## Cl₄GdLi (space group I4₁/a), temperature: 300
HSE06 results
remark: without scattering by spins
lattice thermal conductivity in its best direction at 300 K by the Boltzmann equation in HSE06: 1.53 W/(m K)
mean lattice thermal conductivity with one isotope of each element at 300 K by the Boltzmann equation in HSE06: 1.44 W/(m K)
lattice thermal conductivity along a at 300 K by the Boltzmann equation in HSE06: 1.38 W/(m K)
lattice thermal conductivity along b at 300 K by the Boltzmann equation in HSE06: 1.38 W/(m K)
lattice thermal conductivity along c at 300 K by the Boltzmann equation in HSE06: 1.53 W/(m K)

## Na3Mg2SbS6 (space group C2/m)
HSE06 results
lattice thermal conductivity in its best direction at 300 K by the Boltzmann equation in HSE06: 2.99 W/(m K)

## TlCuCd2Sb2Se6 (space group I-42m), temperature: 300
HSE06 results
lattice thermal conductivity in its best direction at 300 K by the Boltzmann equation in HSE06: 0.28 W/(m K)
mean lattice thermal conductivity with one isotope of each element at 300 K by the Boltzmann equation in HSE06: 0.25 W/(m K)
share of the heat-carrying phonons' scattering that is by four-phonon collisions at 300 K by the Boltzmann equation in HSE06: 28.7 %
free path beyond which half of the heat is carried at 300 K by the Boltzmann equation in HSE06: 1.4 nm
lattice thermal conductivity along a at 300 K by the Boltzmann equation in HSE06: 0.23 W/(m K)
lattice thermal conductivity along b at 300 K by the Boltzmann equation in HSE06: 0.23 W/(m K)

## ZnMnS2 (space group I-42d), temperature: 300
HSE06 results
remark: without scattering by spins
lattice thermal conductivity in its best direction at 300 K by the Boltzmann equation in HSE06: 26.20 W/(m K)
mean lattice thermal conductivity with one isotope of each element at 300 K by the Boltzmann equation in HSE06: 25.36 W/(m K)
lattice thermal conductivity along a at 300 K by the Boltzmann equation in HSE06: 23.28 W/(m K)
lattice thermal conductivity along b at 300 K by the Boltzmann equation in HSE06: 23.28 W/(m K)
lattice thermal conductivity along c at 300 K by the Boltzmann equation in HSE06: 26.20 W/(m K)

## AgNaO₈Sc₂Zn₄ (space group R3̄m), temperature: 300
HSE06 results
lattice thermal conductivity in its best direction at 300 K by the Boltzmann equation in HSE06: 17.12 W/(m K)
mean lattice thermal conductivity with one isotope of each element at 300 K by the Boltzmann equation in HSE06: 13.70 W/(m K)
share of the heat-carrying phonons' scattering that is by four-phonon collisions at 300 K by the Boltzmann equation in HSE06: 8.8 %
free path beyond which half of the heat is carried at 300 K by the Boltzmann equation in HSE06: 29.6 nm
lattice thermal conductivity along a at 300 K by the Boltzmann equation in HSE06: 17.12 W/(m K)
lattice thermal conductivity along b at 300 K by the Boltzmann equation in HSE06: 17.12 W/(m K)